Computed values

We ran r²SCAN on Fe3Co (space group P2/m, No. 10) and found that its average net Bader charge per Fe atom is 0.07 e and its average net Bader charge per Co atom is -0.20 e.

When Hf2PdCu3Al2 (space group P-4m2, No. 115) is calculated with r²SCAN, the average net Bader charge per Hf atom is 1.56 e, the average net Bader charge per Pd atom is -1.85 e, the average net Bader charge per Cu atom is -1.12 e and the average net Bader charge per Al atom is 1.04 e.